With PBEsol + spin-orbit coupling, we obtain for NbIr (P4/mmm) a phonon energy at which the cumulative resistivity at 77 K reaches 50% of its total of 11 meV.

Calculations on Ti2VCo intermetallic (Fm-3m, #225) with r2SCAN + spin-orbit coupling yield a spin-only saturation magnetization μ₀M_s of 0.38 T.

With r²SCAN, we obtain for Ta3Cr8In intermetallic (P3m1, #156) a ⟨q_Bader⟩(Ta) of 0.70 e, a ⟨q_Bader⟩(Cr) of -0.26 e and a ⟨q_Bader⟩(In) of -0.05 e.

With r²SCAN, we obtain for TaNi12In3 intermetallic (P4/mmm, #123) a Ta 5d partial density of states at the Fermi level per eV per Ta atom of 0.20, a Ni 3d partial density of states at the Fermi level per eV per Ni atom of 0.60, an In 5s partial density of states at the Fermi level per eV per In atom of 0.088 and an In 5p partial density of states at the Fermi level per eV per In atom of 0.14.

With r²SCAN, we obtain for the (131) facet of Mn5Ga intermetallic (Cmmm, #65) (remark: on (131), next to Mn) a H2O dissociation barrier starting from the gas-phase molecule at the r2SCAN level of 0.38 eV, an activation barrier E_a for H2O(ads) dissociation calculated with the r2SCAN functional of 0.85 eV, a r2SCAN transition-state energy for H2O dissociation of 0.379 eV and a r2SCAN dissociative adsorption energy of H2O (adjacent fragments) of -1.96 eV.

Calculations on AlCrF6 (Fm-3m) with r2SCAN+U yield a theoretical lowest direct bandgap of 3.66 eV.

With HSE06, we obtain for the sodium lead rhodium fluoride Na2PbRhF8 (P2/m, #10) a theoretical lowest direct bandgap of 1.63 eV.

Calculations on Ho3Os intermetallic (Pnma, #62) with r²SCAN yield an elastic tensor component C11 of 112 GPa, an elastic tensor component C12 of 54.6 GPa, an elastic tensor component C13 of 59.5 GPa, an elastic tensor component C22 of 111 GPa, an elastic tensor component C23 of 43.9 GPa and an elastic tensor component C33 of 104 GPa.

With r2SCAN+U, we obtain for the sodium nickel iridium oxide NaNiIrO4 (Imma, #74) a sodium electric field gradient (V_zz) of -0.32 ×10²¹ V/m², an asymmetry parameter of the electric field gradient at Na of 0.74, a Na quadrupolar coupling constant C_Q (absolute value) of 0.798 MHz, a position of the highest-frequency peak in the sodium NQR spectrum of 0.434 MHz, a nickel electric field gradient (V_zz) of 2.86 ×10²¹ V/m² and an asymmetry parameter of the electric field gradient at Ni of 0.51.

With r²SCAN, we obtain for BLaS3 (Pna21, #33) (for T = 300 K) a median phonon mean free path for heat conduction of 29 nm, a median v_g of heat-carrying phonons of 2.5 km s⁻¹ and a median τ of heat-carrying phonons of 9.6 ps.

With r²SCAN, we obtain for Ba5Au4Zn intermetallic (P4/mmm, #123) a nearest-neighbour Ba–Au distance of 3.45 Å and a nearest-neighbour Ba–Zn distance of 3.51 Å.

With r²SCAN, we obtain for CoPt6Ge (Fmmm) a ⟨q_Bader⟩(Co) of 0.67 e, a ⟨q_Bader⟩(Pt) of -0.24 e and a ⟨q_Bader⟩(Ge) of 0.77 e.

Calculations on the strontium zirconium nitride Sr4ZrN4 (P-1, #2) with r²SCAN yield a static dielectric constant ε_0 of 16.

Calculations on ClDyO3Ti (C2/m, #12) (for T = 300 K) with r²SCAN yield a κ_L,a of 3.7 W m⁻¹ K⁻¹, a κ_lat (b axis) of 5.7 W m⁻¹ K⁻¹ and a lattice thermal conductivity along the c axis of 2.3 W m⁻¹ K⁻¹.

Calculations on K2Ni2TeO6 (C2/m) with r2SCAN+U shifted to the HSE06 gap yield a refractive index at 589 nm normal to the ab plane of 1.77, an a-axis refractive index at 589 nm of 1.87 and a real part of the refractive index for E ∥ b at 589 nm of 1.88.

With r2SCAN+D3(BJ), we obtain for AsClSe (P3m1, #156) ((0001)-plane biaxial strain: +1.5%) a lowest zone-center optical phonon frequency (negative if imaginary) of 82.07 cm^-1.

Calculations on the potassium silver copper chloride KAg2CuCl6 (P1, #1) with r2SCAN+rVV10 yield a local magnetic moment on Cu of 0.56 μ_B.

Calculations on the calcium indium silicide Ca5In2Si2 (Cmce, #64) with r²SCAN yield an indium electric field gradient (V_zz) of -17.8 ×10²¹ V/m², an asymmetry parameter of the electric field gradient at In of 0.43, an In quadrupolar coupling constant C_Q (absolute value) of 332 MHz, a position of the highest-frequency peak in the indium NQR spectrum of 54.4 MHz, a silicon electric field gradient (V_zz) of -2.36 ×10²¹ V/m² and an asymmetry parameter of the electric field gradient at Si of 0.55.

Calculations on Mn3Ir intermetallic (P4/mmm, #123) with r²SCAN yield an unscreened free-electron (Drude) plasma energy of 3.53 eV, a smallest principal Drude plasma energy ħω_p of 3.16 eV, a lowest plasmon excitation energy of 13.66 eV, a solar absorptance at zero transmittance of 47 %, a light transmittance τ_v of a 10 nm layer of 20 % and a hyperbolic spectral bandwidth Δ(ħω) of 0.00 eV.

Calculations on Pt2PdGa intermetallic (P4/mmm, #123) with PET-OMat-S (machine-learned potential) yield a lowest zone-center optical phonon frequency (negative if imaginary) of 60.82 cm^-1.

Calculations on CaMg8Al4 intermetallic (I4/mmm, #139) with r²SCAN yield an ω_p of 4.75 eV, a root mean square (RMS) electron velocity on the Fermi surface of 6.91 ×10⁵ m/s, a bulk resistivity × electron mean free path of 16.4 ×10⁻¹⁶ Ω m², a plasma frequency along the direction where it is lowest of 4.14 eV, a maximum Drude plasma frequency of 5.79 eV and a ρλ along the most favorable axis of 11.9 ×10⁻¹⁶ Ω m².

Calculations on SrPb2Br6·5H2O (C2/c, #15) with r²SCAN yield a ΔE_hull of 0.0 meV/atom, a cohesive energy of 3.45 eV atom⁻¹, a crystallographic density D_x of 4.45 g/cm3 and a formation energy with SOC of -1.219 eV atom⁻¹.

With SevenNet-0 (machine-learned potential), we obtain for a neutral platinum-on-magnesium antisite defect in MgHfPtPd intermetallic (F-43m, #216) (vs. pure elements, 32 atoms/cell) a formation energy E_f of -0.2 eV.

Calculations on O13P4Pb3 (P-1, #2) with r²SCAN yield a theoretical lowest direct bandgap of 4.70 eV and a theoretical electronic band gap E_g with SOC included of 4.17 eV.